DFT results

Crystal; Symmetry; Theory; Remark; Result
YAlTa2O8; #3; r²SCAN; -; volume of the conventional unit cell (12 atoms) 137.9 Å³
HfTaMo2; #123; OFR2; -; unit-cell volume (4 atoms) 68.42 Å³
K10N3Cl; P-6m2; GGA-PBEsol; doubtful; "volume of the unit cell 497.3 Å³; number of atoms in the cell 14"
Tl2BeI4; #4; r2SCAN+rVV10; -; cell volume V (14 atoms) 511.1 Å³
Li2Mo3Ir15; #12; r²SCAN; -; unit cell volume (Z = 6) 1687 Å³
Mg2Cu2GeSi; #99; r²SCAN; -; "cell volume V 95.82 Å³; number of atoms in the cell 6"
Ta3Au2B4; #71; r²SCAN; -; volume of the conventional unit cell (Z = 2) 215.8 Å³
RuPdZnGa; #216; PET-MAD-S 1.6 (machine-learned potential); -; "unit cell volume 217.4 Å³; number of formula units Z 4"
NdZn2Si2; #139; r²SCAN; -; "volume of the unit cell 180.8 Å³; number of formula units Z 2"
LaIr2B2; #70; r²SCAN; -; cell volume V (Z = 8) 613.2 Å³
Sc2Ni2Hg; #65; r²SCAN; -; conventional cell volume (Z = 2) 170.2 Å³
WNb3S7Te; #6; r2SCAN+rVV10; -; "conventional cell volume (12 atoms) 243.9 Å³; volume per atom 20.32 Å³"
Nb5As4; I4/m; GGA-PBE; -; "conventional cell volume 341.1 Å³; number of formula units Z 2"
WPd2Pt6; #71; r²SCAN; -; "cell volume 274.2 Å³; number of formula units Z 2"
BaMgSiS4; #23; r2SCAN+rVV10; -; unit cell volume (14 atoms) 357.1 Å³
TiO2 (titanium dioxide); #227; GGA-PBEsol; -; cell volume (Z = 8) 582.2 Å³
Pd2Pt6In; #44; HSE; -; "unit-cell volume 278.0 Å³; number of atoms in the cell 18; volume per atom 15.44 Å³"
As2P3Se9; #14; r2SCAN+rVV10; -; "volume of the conventional unit cell (56 atoms) 1432 Å³; volume per atom 25.57 Å³"
Nb3Co2RuSi3; P3m1; GGA-PBEsol; -; "conventional cell volume 139.0 Å³; number of atoms in the cell 9"
Zr2CAl MAX phase; -; MACE-MPA-0 (machine-learned potential); -; cell volume V (8 atoms) 138.1 Å³
Li2Zn(CO3)2; #1; HSE; -; unit-cell volume (11 atoms) 117.8 Å³
Sc4InC2S; #187; GGA-PBEsol; -; "cell volume 132.5 Å³; number of formula units Z 1"
TiV2SiC4; P3m1; r²SCAN; -; volume of the conventional unit cell (8 atoms) 92.15 Å³
Ti2Zn3; #83; r²SCAN; -; cell volume (Z = 2) 151.3 Å³